First-principles data

Formula, Symmetry, Functional, Remark, Total spin moment per formula unit [μB]
Sr15CuGe16O48, #107, r2SCAN, the magnetic order is undecided, 1.00
CsNa2Li9Si12O30, #2, r²SCAN+rVV10, -, 0.00
Ba2FeGa, #160, PBEsol, -, 0.00
Fe4NiBi2, I4/mcm, PBE, another spin order may be lower, 11.09
CaMg6Hf(BO3)6, #148, r2SCAN, -, 0.00
Li3PtH4, #164, r2SCAN, -, 0.00
Co3GeSi, Cmcm, PBEsol, another spin order may be lower, 1.25
Mn2P5O16, P2/c, r2SCAN, the magnetic order is undecided, 0.00